Simulation summary

cubic LuMg(100)/tetragonal BaTiO3(100) by r²SCAN+rVV10 (remark: this method failed a lab check: work of separation) -> interface separation energy 3.03 J/m2
cubic PbF2(111)/SiO2(100) (P4_32_12) by r²SCAN+rVV10 with HSE06 band edges -> valence band lineup (PbF2 measured from SiO2) 1.28 eV, conduction band lineup (PbF2 measured from SiO2) -0.885 eV
Rb4AuCl3 in Cmmm by MACE-MPA-0 (machine-learned potential) (remark: without LO-TO splitting) -> highest phonon wavenumber at q = 0 (without LO–TO splitting) 125 1/cm
AlAs0.6875P0.3125/GaAs0.75P0.25 on GaAs(001) by HSE06 with spin–orbit coupling -> conduction band lineup (GaAs0.75P0.25 measured from AlAs0.6875P0.3125) 0.196 eV, valence band lineup (AlAs0.6875P0.3125 measured from GaAs0.75P0.25) -0.619 eV, calculated bandgap of AlAs0.6875P0.3125 1.930 eV, calculated bandgap of GaAs0.75P0.25 1.506 eV
Ir3AcBa4O12 in C2/m, No. 12 by r2SCAN -> Ir 5d PDOS per atom integrated over occupied states 6.5, VBM-referenced center of mass of the occupied Ir 5d partial DOS -4.09 eV, O 2p PDOS per atom integrated over occupied states 4.9, VBM-referenced center of mass of the occupied O 2p partial DOS -3.64 eV
(013)-oriented CoSm2BaO5 surface in Immm, No. 71, top layer O, then O and Sm, from the bulk band edges by r²SCAN+U (remark: 4f levels left out) -> surface EA 1.75 eV
(11-20)-oriented Zn2Cd2KAs3 surface in R-3m, No. 166, 4.2 Å film by HSE12 -> calculated direct gap Eg,dir 2.157 eV
AuPtMgSc in F-43m, No. 216 by r2SCAN -> Sc 3d PDOS per atom integrated over occupied states 1.9, band center ε_3d − EF of occupied Sc states -2.76 eV, Pt 5d PDOS per atom integrated over occupied states 9.2, band center ε_5d − EF of occupied Pt states -3.32 eV, Au 5d PDOS per atom integrated over occupied states 9.7, band center ε_5d − EF of occupied Au states -5.29 eV
CoPdCu2N in P4/mmm by r2SCAN -> net spin moment 0.36 Bohr magnetons per atom
InTmBa2Se5 in Cmc2_1, No. 36 by r²SCAN+rVV10 -> elastic stiffness constant C11 90.9 GPa, elastic stiffness constant C12 23.3 GPa, elastic stiffness constant C13 32.5 GPa, elastic stiffness constant C22 55.9 GPa, elastic stiffness constant C23 28.4 GPa, elastic stiffness constant C33 63.2 GPa
ScAgSb2 in P4/nmm by r2SCAN -> resistivity × MFP, worst axis 53.8 ×10⁻¹⁶ Ω m²
C14H14ClNO4 in P-1 by HSE06 -> calculated minimum direct energy gap 2.73 eV, calculated electronic band gap Eg with SOC included 2.69 eV